Simulation summary

Crystal; Symmetry; Theory; Result
SnB12Cl12; R3; r2SCAN meta-GGA; unit-cell volume (hexagonal axes, 75 atoms) 1637 Å³
NiPtSi2; Pmn21, #31; SevenNet-0 (machine-learned potential); "cell volume (Z = 2) 110.3 Å³; volume per atom 13.78 Å³"
Cu4InZr; F-43m, #216; PET-OMAD-S (machine-learned potential); "unit cell volume 343.1 Å³; number of atoms in the cell 24; volume per atom 14.30 Å³"
HgHf(BO3)2; R-3; r2SCANh; "volume of the unit cell (hexagonal axes) 334.8 Å³; number of formula units Z 3"
Ge3LaY; Cmcm, #63; PET-MAD-S 1.6 (machine-learned potential); volume of the conventional unit cell (Z = 4) 468.3 Å³
Li2Ti; P6/mmm, #191; MACE-MPA-0 (machine-learned potential); "volume of the conventional unit cell 51.48 Å³; number of formula units Z 1"
PdAu; I41/amd; r2SCAN meta-GGA; "unit cell volume 129.4 Å³; number of atoms in the cell 8"
Sc6Ir5; Immm; BEEF-vdW; "volume of the conventional unit cell 400.8 Å³; number of atoms in the cell 22"